DFT results

At the r²SCAN level, Fr2BaNb2O7 in C2/m shows a hull distance of 3 meV/atom, a density of 6.98 g/cc and a formation energy with SOC of -2.797 eV per atom.

According to r²SCAN+rVV10, KCu2VCl8 in P-1 has a hull distance of 59 meV/atom, a cohesion energy of 3.35 eV per atom and a density of 2.89 g/cc.

According to r²SCAN+rVV10, C16H10O4 in P-1 has a hull distance of 271 meV/atom, a cohesion energy of 5.45 eV per atom and a density of 1.65 g/cc.

According to r²SCAN, YAuSe2 in P-421m has a hull distance of 93 meV/atom, a cohesion energy of 4.46 eV per atom, a density of 7.64 g/cc and a formation energy with SOC of -1.305 eV per atom.

According to r²SCAN, Ba2HfO4 in Pbam has a hull distance of 143 meV/atom, a cohesion energy of 6.39 eV per atom, a density of 7.29 g/cc and a formation energy with SOC of -3.277 eV per atom.

According to r²SCAN+U, Rb3V2F7 in I4/mmm has a hull distance of 0.0 meV/atom and a density of 4.20 g/cc.

According to r²SCAN+rVV10, KGaPaBr6 in P-31c has a hull distance of 53 meV/atom, a cohesion energy of 3.69 eV per atom, a density of 4.07 g/cc and a formation energy with SOC of -1.493 eV per atom.

According to r²SCAN+rVV10, C8H18Cl2Cu2S2 in P21/c has a hull distance of 32 meV/atom, a cohesion energy of 4.02 eV per atom and a density of 2.09 g/cc.